Simulation summary

Ti4Fe2Si5 (Ibam)
functional: DFT-r2SCAN
field gradient Vzz (Fe): 4.34 ×10²¹ V/m²
field gradient's asymmetry (Fe): 0.64

AgInGeTeS3 (P1)
functional: DFT-r2SCAN
bulk modulus: 32 GPa

R-3m GeSb2Te4(0001) on I-42m Ag2ZnSnS4(110)
functional: r2SCAN+rVV10
work of separation: 0.32 J/m²
shortest distance across: 2.96 Å
interface dipole: -0.90 eV

CaMgCoF6 (P-31c)
functional: r2SCAN+U and HSE06
highest polar longitudinal frequency: 559 cm-1

Nb2WSe2S4 (Cm)
functional: r2SCAN+rVV10
spin polarisation at Fermi level: -21 %

β-Sb2O3
functional: DFT-r2SCAN
electron mass (along a): 0.54 m_e
electron mass (along b): 0.55 m_e
electron mass (along c): 0.65 m_e

Pt2ZnAl (P4/mmm), (101) surface plane, top layer Zn, then Pt and, on the other side, top layer Pt, then Al
functional: DFT-r2SCAN
mean surface energy: 1.56 J/m²
mean tensile surface stress averaged over directions: 2.7 N/m

Mg4Sb2N (I4/mmm)
functional: DFT-HSE06
density of states within about 0.2 eV of the Fermi level: 0.283 states/eV per atom

Ca3Fe2Ge4 (C2/m)
functional: DFT-r2SCAN
states at the Fermi level: 0.33 per eV per atom

TiAg4 (I4/m)
functional: DFT-r2SCAN
energy of formation: 0.05 eV/atom

Ba3As2P (P-62m), neutral P-on-As antisite, 36-atom cell, from the pure elements
functional: MS-B86bl
remark: doubtful: it includes the strain energy of another functional's geometry
defect formation energy: 0.13 eV

Ru2Ge3 (P-4c2), holes
functional: HSE06 + spin-orbit coupling
Seebeck coefficient at 600 K (doping 1e+18 per cm³): 423 μV/K
Seebeck coefficient at 600 K (doping 1e+19 per cm³): 231 μV/K
Seebeck coefficient at 600 K (doping 1e+20 per cm³): 79 μV/K

Sr4BaS5 (I4/mmm)
functional: r2SCANh
computed smallest direct gap: 3.364 eV

ZrO2 (P42/nmc)
functional: r2SCAN+rVV10
shear modulus: 79 GPa
Young's modulus: 208 GPa
measured: Young's modulus 200 GPa (tetragonal (Y-TZP), ceramic, yttria-stabilised); ZrO2 (monoclinic, P21/c): shear modulus 96 GPa (polycrystal, 298 K)

AgBiO2 (P21/m), temperature: 600 K
functional: r2SCAN+rVV10
lattice thermal conductivity (a): 2.6 W/(m K)
lattice thermal conductivity (b): 2.9 W/(m K)
lattice thermal conductivity (c): 1.8 W/(m K)

Ho4RhCd (F-43m)
functional: DFT-r2SCAN
interband ε2 (0.5 eV): 71
interband ε2 (0.75 eV): 43
interband ε2 (1 eV): 36
interband ε2 (1.25 eV): 34
interband ε2 (1.5 eV): 22
interband ε2 (2 eV): 19

BaCdSiSe4 (Ama2)
functional: r2SCAN+rVV10
hole mass (along b): 0.44 m_e
hole mass (along c): 1.2 m_e
hole mass (along a): 2.7 m_e

Cr2Mn (Cmcm), +0.8% isotropic strain within the (010) plane
functional: DFT-PBEsol
computed band gap: 0.00 eV

SiSeS (P21/c)
functional: r2SCAN+rVV10
density: 3.08 g/cm³
energy above competing phases: 6 meV/atom
cohesive energy: 4.14 eV/atom
measured: SiSeS (phase not stated): density 2.67 g/cm³ (orthorhombic, shock-synthesised, X-ray density)

CuPd(110) coating on CaCO3(10−14)
functional: r2SCAN+rVV10 with HSE06 band edges
electron barrier: 3.96 eV

ZnP2S6 (C2/c), As on S's site, site 8f at 0.15 0.44 0.58
functional: r2SCAN with HSE06 band edges
unpaired electrons (charge +1): 0.00
unpaired electrons (charge 0): 1
unpaired electrons (charge -1): 0.00

BiSnSbO6 (P312)
functional: DFT-r2SCAN
bulk modulus: 146 GPa

I-42d CuPN2(100)/Fm-3m K2S(111) heterojunction
functional: r2SCAN+rVV10 with HSE06 band edges
valence offset (film less substrate): 0.60 eV
conduction offset (film less substrate): 0.53 eV

CsRbZn2Sb2 (P-3m1)
functional: DFT-PBEsol
energy of formation: -0.36 eV/atom

Zr3Pd4As4 (I-42m)
functional: DFT-r2SCAN
volume: 20.3 Å³/atom

cubic perovskite CsCdCl3
functional: r2SCAN+rVV10 and r2SCAN
strongest infrared line: 246 cm-1
strongest infrared line's intensity: 387 km/mol
total infrared intensity: 749 km/mol
highest polar longitudinal frequency: 280 cm-1

Tl3Ac2PuSe6 (C2/m)
functional: r2SCAN+rVV10
mean Bader charge (Tl): 0.55 e
mean Bader charge (Ac): 1.98 e
mean Bader charge (Pu): 1.73 e
mean Bader charge (Se): -1.23 e

BP (R-3m)
functional: DFT-r2SCAN
vibrational free energy (50 K): 101 meV/atom
vibrational free energy (100 K): 100 meV/atom
vibrational free energy (200 K): 97 meV/atom
vibrational free energy (298 K): 90 meV/atom
vibrational free energy (600 K): 37 meV/atom
vibrational free energy (1000 K): -83 meV/atom

Na3Sm2SbTe6 (C2/m)
functional: r2SCAN+rVV10
mean electron mass: 0.98 m_e

Lu2Mo3O12 (P-421m)
functional: DFT-r2SCAN
electrons per atom (filled shells, O 2p): 4.8
band centre from the valence band top (filled shells, O 2p): -1.98 eV

CaVSeO6 (P-31c)
functional: DFT-r2SCAN
field gradient Vzz (Ca): -1.14 ×10²¹ V/m²
field gradient's asymmetry (Ca): 0.17
quadrupole coupling size (Ca): 1.13 MHz
highest NQR line (Ca): 0.240 MHz
field gradient Vzz (V): -7.45 ×10²¹ V/m²
field gradient's asymmetry (V): 0.39

Pr3Nd2N4 (P-3m1), (01-13) surface plane
functional: DFT-r2SCAN
surface energy: 0.81 J/m2